{"compound": "Ca6N2Se3", "space_group": "No. 167", "method": "r²SCAN", "unit cell volume (hexagonal axes, Z = 6) [Å³]": 1439}
{"compound": "SrZrBi2O8", "space_group": "No. 12", "method": "PBE0+SOC", "unit cell volume (24 atoms) [Å³]": 342.1}
{"compound": "Co4RhNiAl6", "space_group": "No. 44", "method": "PBEsol", "volume of the unit cell (24 atoms) [Å³]": 280.7}
{"compound": "Ca2NiTeO6", "space_group": "No. 14", "method": "r2SCAN+U", "cell volume (Z = 2) [Å³]": 232.4}
{"compound": "1T-TaS2", "method": "LDA", "unit cell volume [Å³]": 52.76, "number of atoms in the cell": 3}
{"compound": "Fe2Co3Pd2", "space_group": "C2/m", "method": "PET-OMat-S (machine-learned potential)", "conventional cell volume [Å³]": 175.6, "number of formula units Z": 2, "volume per atom [Å³]": 12.54}
{"compound": "TaRuCoZn", "space_group": "No. 216", "method": "PBEsol", "volume of the conventional unit cell [Å³]": 214.5, "number of atoms in the cell": 16}
{"compound": "CaPbTi2O6", "space_group": "R3", "method": "r²SCAN", "volume of the conventional unit cell (hexagonal axes) [Å³]": 357.9, "number of atoms in the cell": 30}
{"compound": "Cu2TlAlS3Se", "space_group": "No. 1", "method": "PBEsol", "unit-cell volume [Å³]": 164.7, "number of atoms in the cell": 8}
{"compound": "GaAlO3", "space_group": "No. 161", "method": "HSE06", "unit cell volume (hexagonal axes) [Å³]": 271.1, "number of formula units Z": 6, "volume per atom [Å³]": 9.038}
{"compound": "TiTa2VC4", "space_group": "No. 123", "method": "PBE", "cell volume V [Å³]": 84.07, "number of atoms in the cell": 8}
{"compound": "Au6AgSn8", "space_group": "No. 148", "method": "PBEsol", "unit cell volume (hexagonal axes) [Å³]": 1051, "number of formula units Z": 3}
{"compound": "GaAsP2S6", "space_group": "No. 146", "method": "r2SCAN+rVV10", "unit cell volume (hexagonal axes) [Å³]": 678.0, "number of formula units Z": 3, "volume per atom [Å³]": 22.60}
{"compound": "Cs2Cu2CrTe4", "space_group": "No. 12", "method": "r²SCAN", "volume of the unit cell (18 atoms) [Å³]": 549.7}
{"compound": "LaFe6Pd2TlSb24", "space_group": "No. 203", "method": "PBEsol", "unit-cell volume [Å³]": 6093, "number of formula units Z": 8, "volume per atom [Å³]": 22.40}
{"compound": "IrRhPt4Al6", "space_group": "No. 139", "method": "BEEF-vdW", "conventional cell volume (Z = 2) [Å³]": 351.1}